First-principles data

r²SCAN+rVV10, at 0 K, by one route predicts that K4CuIn5Se10 (P-1) has a spontaneous polarization Ps of 0 μC/cm².

r2SCAN gives barium tetragermanate (P321, no. 150) a spontaneous polarization Ps of 0.0 μC/cm².

r2SCAN predicts that GaO (Imm2) has a spontaneous polarization Ps of 77.4 μC/cm², an upper bound on the polarization switching barrier of 51.7 meV/atom, an upper bound on the polar well depth of 36.7 meV/atom, an upper limit of the intrinsic coercive field of 29.1 MV/cm and an energy difference ΔE (non-polar reference minus polar structure) of 36.7 meV/atom.

r2SCAN predicts that β-copper(II) diphosphate has a spontaneous polarization Ps of 0.0 μC/cm².

r2SCAN predicts that BaSrAl4O8 (Imm2) has a spontaneous polarization Ps of 84.3 μC/cm², an upper bound on the polarization switching barrier of 118 meV/atom, an upper bound on the polar well depth of 114 meV/atom, an upper limit of the intrinsic coercive field of 44.2 MV/cm and an energy difference ΔE (non-polar reference minus polar structure) of 114 meV/atom.

r²SCAN+U gives Na2UF6 (P-3, no. 147) a spontaneous polarization Ps of 0.0 μC/cm².

r2SCAN gives AgCrZrSe4 (Imma, no. 74) a spontaneous polarization Ps of 0.0 μC/cm².

r2SCAN predicts that potassium selenate tellurate (C2/c, no. 15) has a spontaneous polarization Ps of 0.0 μC/cm².